Simulation summary

Crystal, Space group, Method, Result
NiAcGe₃, "I4mm, No. 107", r2SCAN, unit cell volume 197.3 Å³; number of atoms in the cell 10
Al₅IrRhLa, "Imm2, No. 44", r2SCAN, unit cell volume 294.4 Å³; number of atoms in the cell 16
Ba3Ta2S7, I4/mmm, r²SCAN+rVV10, unit cell volume 586.1 Å³; number of atoms in the cell 24; volume per atom 24.42 Å³
fluorite-type VH₂, -, MACE-MPA-0 (machine-learned potential), unit cell volume (12 atoms) 74.73 Å³
Au2MnZrSe4, Fmm2, r2SCAN, unit cell volume 844.3 Å³; number of formula units Z 4
YSe, "Pm3̄m, No. 221", SevenNet-l3i5 (machine-learned potential), unit cell volume 45.14 Å³; number of atoms in the cell 2; volume per atom 22.57 Å³
WHf₃C₄, "C2/m, No. 12", r2SCAN, unit cell volume (Z = 2) 189.7 Å³
TaNi7, P-6m2, r2SCAN, unit cell volume 89.89 Å³; number of atoms in the cell 8; volume per atom 11.24 Å³
W2HfMoSe8, P1, r²SCAN+D3(BJ), unit cell volume 254.8 Å³; number of formula units Z 1
YLaN₂, "P4/mmm, No. 123", PET-OMat-S (machine-learned potential), unit cell volume 67.24 Å³; number of formula units Z 1
Ta₃HfSi₄, "Pm, No. 6", LDA, unit cell volume (Z = 1) 120.4 Å³
SnPbSSe, Pm, rev-vdW-DF2, unit cell volume 215.2 Å³; number of atoms in the cell 8